formula  space group  case  method  remark  highest optical phonon frequency at Γ [cm⁻¹]
PdNiSn4  P4/mmm  at 4 GPa  PET-OMat-S (machine-learned potential)  without LO-TO splitting  177